KSrScBr$_{6}$ [#163] by r²SCAN+rVV10 => mean atoms-in-molecules (AIM) charge on K 0.86 e, mean atoms-in-molecules (AIM) charge on Sr 1.59 e, mean atoms-in-molecules (AIM) charge on Sc 1.94 e, mean atoms-in-molecules (AIM) charge on Br -0.73 e
Pd6AlTe [P4/mmm] by r2SCAN meta-GGA => mean atoms-in-molecules (AIM) charge on Pd -0.34 e, mean atoms-in-molecules (AIM) charge on Al 1.73 e, mean atoms-in-molecules (AIM) charge on Te 0.33 e
Rb$_{2}$Ca$_{2}$Si$_{3}$O$_{9}$ [#7] by r2SCAN meta-GGA => mean atoms-in-molecules (AIM) charge on Rb 0.87 e, mean atoms-in-molecules (AIM) charge on Ca 1.62 e, mean atoms-in-molecules (AIM) charge on Si 3.31 e, mean atoms-in-molecules (AIM) charge on O -1.66 e
SrCo$_{4}$O$_{8}$ [#12] by r²SCAN+U => mean atoms-in-molecules (AIM) charge on Sr 1.71 e, mean atoms-in-molecules (AIM) charge on Co 1.59 e, mean atoms-in-molecules (AIM) charge on O -1.01 e
Ca3Zn9Ga2 [Immm] by r2SCAN meta-GGA => mean atoms-in-molecules (AIM) charge on Ca 1.36 e, mean atoms-in-molecules (AIM) charge on Zn -0.37 e, mean atoms-in-molecules (AIM) charge on Ga -0.37 e
Ti$_{3}$Rh$_{2}$Cu [#123] by r2SCAN meta-GGA => mean atoms-in-molecules (AIM) charge on Ti 1.38 e, mean atoms-in-molecules (AIM) charge on Rh -1.49 e, mean atoms-in-molecules (AIM) charge on Cu -1.15 e
NiGaSi [#216] by r2SCAN meta-GGA => mean atoms-in-molecules (AIM) charge on Ni -0.74 e, mean atoms-in-molecules (AIM) charge on Ga 0.52 e, mean atoms-in-molecules (AIM) charge on Si 0.22 e
Ni$_{2}$Pd$_{3}$Pt$_{2}$ [#12] by r2SCAN meta-GGA => mean atoms-in-molecules (AIM) charge on Ni 0.46 e, mean atoms-in-molecules (AIM) charge on Pd -0.04 e, mean atoms-in-molecules (AIM) charge on Pt -0.40 e
Ba$_{8}$Pd$_{3}$Pt [#166] by r²SCAN+rVV10 => mean atoms-in-molecules (AIM) charge on Ba 0.83 e, mean atoms-in-molecules (AIM) charge on Pd -1.62 e, mean atoms-in-molecules (AIM) charge on Pt -1.79 e
ordered In$_{0.25}$Ga$_{0.5}$Al$_{0.25}$ [#123] by r2SCAN meta-GGA => mean atoms-in-molecules (AIM) charge on In 0.13 e, mean atoms-in-molecules (AIM) charge on Ga -0.35 e, mean atoms-in-molecules (AIM) charge on Al 0.57 e
CsAgIn$_{2}$I$_{8}$ [#147] by r²SCAN+rVV10 => mean atoms-in-molecules (AIM) charge on Cs 0.86 e, mean atoms-in-molecules (AIM) charge on Ag 0.41 e, mean atoms-in-molecules (AIM) charge on In 1.13 e, mean atoms-in-molecules (AIM) charge on I -0.44 e
AgSbTe [#12] by r²SCAN+rVV10 => mean atoms-in-molecules (AIM) charge on Ag 0.12 e, mean atoms-in-molecules (AIM) charge on Sb 0.17 e, mean atoms-in-molecules (AIM) charge on Te -0.28 e